Calculated properties

Q: What does r2SCAN+rVV10 give for tetragonal InTlTe₂ (#140)?
A: The ρ_calc is 7.27 g/cm3 and the cohesion energy is 2.98 eV atom⁻¹.

Q: What does r²SCAN give for VMgN₂ (#166)?
A: The ρ_calc is 4.65 g/cm3, the energy above the convex hull of competing phases is 34 meV/atom, the cohesion energy is 5.17 eV atom⁻¹ and the DOS at E_F is 0.18 per eV per atom.

Task: estimate the r²SCAN result for Lu₃Li₃C₂Cl₄ (#164).
Answer: ρ_calc 5.86 g/cm3 and cohesion energy 4.78 eV atom⁻¹

Task: estimate the r2SCAN+rVV10 result for CsAlS2 (C2/c).
Answer: ρ_calc 3.10 g/cm3, energy above the convex hull of competing phases -74 meV/atom and cohesion energy 4.23 eV atom⁻¹